Computed values

Q: What does r2SCAN give for Sr2NiSbN (P4/mmm)?
A: The 3d orbital population per Ni atom (occupied states) is 8.6, the centre of gravity of the occupied Ni 3d states with respect to the Fermi energy is -2.08 eV, the 5s orbital population per Sb atom (occupied states) is 1.8, the centre of gravity of the occupied Sb 5s states with respect to the Fermi energy is -8.82 eV, the 5p orbital population per Sb atom (occupied states) is 4.5 and the centre of gravity of the occupied Sb 5p states with respect to the Fermi energy is -1.98 eV.

Q: What does r2SCAN give for manganese cobalt antimonide (Mn₅Co₆Sb) (Immm)?
A: The 3d orbital population per Mn atom (occupied states) is 5.7, the centre of gravity of the occupied Mn 3d states with respect to the Fermi energy is -2.12 eV, the 3d orbital population per Co atom (occupied states) is 7.9, the centre of gravity of the occupied Co 3d states with respect to the Fermi energy is -1.79 eV, the 5s orbital population per Sb atom (occupied states) is 1.5 and the centre of gravity of the occupied Sb 5s states with respect to the Fermi energy is -10.98 eV.

Q: What does r2SCAN give for barium palladium phosphide (Ba₃Pd₄P₄) (Pmmm)?
A: The 5p orbital population per Ba atom (occupied states) is 6.0, the centre of gravity of the occupied Ba 5p states with respect to the Fermi energy is -13.21 eV, the 4d orbital population per Pd atom (occupied states) is 9.4, the centre of gravity of the occupied Pd 4d states with respect to the Fermi energy is -2.99 eV, the 3p orbital population per P atom (occupied states) is 4.0 and the centre of gravity of the occupied P 3p states with respect to the Fermi energy is -3.23 eV.

Q: What does r2SCAN give for magnesium palladium telluride (MgPd₆Te) (P4/mmm)?
A: The 4d orbital population per Pd atom (occupied states) is 9.4, the centre of gravity of the occupied Pd 4d states with respect to the Fermi energy is -2.67 eV, the 5s orbital population per Te atom (occupied states) is 1.8, the centre of gravity of the occupied Te 5s states with respect to the Fermi energy is -12.44 eV, the 5p orbital population per Te atom (occupied states) is 3.7 and the centre of gravity of the occupied Te 5p states with respect to the Fermi energy is -5.60 eV.

Q: What does r2SCAN+rVV10 give for TlLaTeS (R-3m)?
A: The 5s orbital population per Te atom (occupied states) is 1.7, the tellurium 5s band centre (filled states only, valence band top at zero) is -10.29 eV, the 5p orbital population per Te atom (occupied states) is 4.5, the tellurium 5p band centre (filled states only, valence band top at zero) is -1.65 eV, the 3p orbital population per S atom (occupied states) is 4.7 and the sulfur 3p band centre (filled states only, valence band top at zero) is -2.51 eV.

Task: estimate the r2SCAN result for Sr2ZnGe (P21/m).
Answer: 3d orbital population per Zn atom (occupied states) 10, zinc 3d band centre (filled states only, valence band top at zero) -7.21 eV, 4s orbital population per Ge atom (occupied states) 1.8, germanium 4s band centre (filled states only, valence band top at zero) -7.78 eV, 4p orbital population per Ge atom (occupied states) 4.3 and germanium 4p band centre (filled states only, valence band top at zero) -1.41 eV

Task: estimate the r2SCAN result for Er₂OS₂ (P2₁/c).
Answer: 5d orbital population per Er atom (occupied states) 1.6, erbium 5d band centre (filled states only, valence band top at zero) -3.37 eV, 2p orbital population per O atom (occupied states) 4.9, oxygen 2p band centre (filled states only, valence band top at zero) -3.28 eV, 3p orbital population per S atom (occupied states) 4.8 and sulfur 3p band centre (filled states only, valence band top at zero) -1.83 eV

Q: What does r2SCAN give for Ag₂In₂Bi intermetallic (P4/mbm)?
A: The 4d orbital population per Ag atom (occupied states) is 9.8, the centre of gravity of the occupied Ag 4d states with respect to the Fermi energy is -5.23 eV, the 5s orbital population per In atom (occupied states) is 1.5, the centre of gravity of the occupied In 5s states with respect to the Fermi energy is -4.92 eV, the 5p orbital population per In atom (occupied states) is 1.9 and the centre of gravity of the occupied In 5p states with respect to the Fermi energy is -3.56 eV.

Task: estimate the r2SCAN+U result for thallium neptunium tin bromide (TlNpSnBr₆) (P-31c).
Answer: 5s orbital population per Sn atom (occupied states) 2.0, tin 5s band centre (filled states only, valence band top at zero) -5.20 eV, 5p orbital population per Sn atom (occupied states) 1.4, 4p orbital population per Br atom (occupied states) 5.3 and bromine 4p band centre (filled states only, valence band top at zero) -2.52 eV

Task: estimate the r2SCAN result for francium thallium antimonide (Fr₂Tl₃Sb) (C2/c).
Answer: 6s orbital population per Tl atom (occupied states) 1.7, centre of gravity of the occupied Tl 6s states with respect to the Fermi energy -5.70 eV, 6p orbital population per Tl atom (occupied states) 1.7, 5s orbital population per Sb atom (occupied states) 1.7, centre of gravity of the occupied Sb 5s states with respect to the Fermi energy -8.28 eV and 5p orbital population per Sb atom (occupied states) 3.6

Task: estimate the r2SCAN result for HgCrIO₆ (P312).
Answer: 2p orbital population per O atom (occupied states) 4.9 and oxygen 2p band centre (filled states only, valence band top at zero) -3.77 eV

Task: estimate the r2SCAN+rVV10 result for HgN₂Br₂ (C2/m).
Answer: 5d orbital population per Hg atom (occupied states) 9.9, mercury 5d band centre (filled states only, valence band top at zero) -5.51 eV, 2p orbital population per N atom (occupied states) 3.0, nitrogen 2p band centre (filled states only, valence band top at zero) -4.64 eV, 4p orbital population per Br atom (occupied states) 5.5 and bromine 4p band centre (filled states only, valence band top at zero) -1.37 eV